Computed values

Formula; Symmetry; System; Method; Median mean free path of heat carriers [nm]; κ-weighted median phonon speed [km s⁻¹]; Median lifetime of heat-carrying phonons [ps]
3R-moly disulfide; -; absolute temperature 600 K; r2SCAN+rVV10; 67; 3.8; 14
TbMoB4; Pbam; absolute temperature 600 K; DFT-r2SCAN; 87; 4.3; 19
Gd2W2O9; P2_1/c; absolute temperature 300 K; DFT-r2SCAN; 21; 2.3; 9.0
GeTe (germanium(II) telluride); Pnma; absolute temperature 300 K; r2SCAN+rVV10; 22; 1.5; 13
CaMn2P2; P-3m1; absolute temperature 300 K; DFT-r2SCAN; 68; 3.2; 20
SrLaMgRuO6; Pc; absolute temperature 600 K; DFT-r2SCAN; 22; 3.2; 5.6
KCr3Se3; P6_3/m; absolute temperature 600 K; DFT-r2SCAN; 5.4; 1.7; 2.6
Ba2NdSbO6; R-3; absolute temperature 300 K; DFT-r2SCAN; 1.7; 1.9; 0.93